r2SCAN+rVV10 with HSE06 band edges run on film of fcc Cu(111) on trigonal Mg₃Sb₂(0001) (remark: this method failed a lab check: a barrier's change between two metals on one substrate) finished: electron barrier = -0.232 eV, hole barrier = 0.749 eV
r2SCAN+rVV10 with HSE06 band edges run on CuPd(110) on CaF2(110) (fluorite structure) finished: electron barrier = 4.82 eV
r2SCAN+rVV10 with HSE06 band edges run on Cu(111)/SnO₂(101) interface finished: electron barrier = -0.01 eV [expt.: Cu on SnO2: Schottky barrier for electrons = 0.47 eV (298 K, photoresponse)]
r2SCAN+rVV10 with HSE06 band edges run on film of face-centered cubic Pd(100) on tetragonal AlInAs₂(001) [zincblende (100)] (remark: this method failed a lab check: a barrier's change between two metals on one substrate) finished: electron barrier = 0.568 eV, hole barrier = 0.830 eV
r2SCAN with HSE06 band edges run on Sc₅Si₃ on a Si(100) substrate, with Sr segregated at the interface (remark: this method failed its lab check) finished: electron barrier = 0.09 eV, hole barrier = 1.03 eV
r2SCAN with HSE06 band edges run on RhPb₂ on an AlN(0001) substrate (remark: this method failed its lab check) finished: electron barrier = 2.47 eV, hole barrier = 3.14 eV
r2SCAN with HSE06 band edges run on Sc on a SiGe(110) substrate finished: electron barrier = 0.458 eV, hole barrier = 0.576 eV
r2SCAN+rVV10 with HSE06 band edges run on 1L PtTe₂ contacted by W(110) (remark: the sheet didn't stay whole; this method failed a lab check: a barrier's change between two contacts, against spectra) finished: electron barrier = 1.05 eV, hole barrier = -0.395 eV
r2SCAN+rVV10 with HSE06 band edges run on film of tetragonal Hf₃Si₂(110) on cubic AlAs(110) (remark: this method failed a lab check: a barrier's change between two metals on one substrate) finished: electron barrier = 0.73 eV, hole barrier = 1.25 eV
r2SCAN+rVV10 with HSE06 band edges run on film of cubic ScS(100) on tetragonal AlGaAs₂(001) [zincblende (100)] (remark: this method failed a lab check: a barrier's change between two metals on one substrate) finished: electron barrier = 0.715 eV, hole barrier = 1.04 eV
r2SCAN with HSE06 band edges run on La on a GaAs(100) substrate (remark: this method failed a lab check: a barrier's change between two contacts on one III–V crystal; this method failed a lab check: a barrier's change between two nitrides or other such compounds on Si or Ge) finished: electron barrier = 0.42 eV, hole barrier = 0.81 eV
r2SCAN with HSE06 band edges run on TaPt₃ on an AlGaAs₂(110) substrate (remark: this method failed its lab check) finished: electron barrier = 0.85 eV, hole barrier = 0.88 eV